Computed values

Q: What does HSE12s give for AuWHf₂ in P4/mmm?
A: The volume is 19.0 Å³/atom.

Task: estimate the r2SCAN meta-GGA result for LaSrS₂F in P4/nmm.
Answer: volume 24.3 Å³/atom

Task: estimate the PET-MAD-S 1.6 (machine-learned potential) result for Sn₂CdNa₆ in C2/m (-1% biaxial strain in the (100) plane).
Answer: volume 28.4 Å³/atom

Task: estimate the r2SCAN meta-GGA result for Al₇ZnAg₈O₁₆ in R3̄m.
Answer: volume 11.1 Å³/atom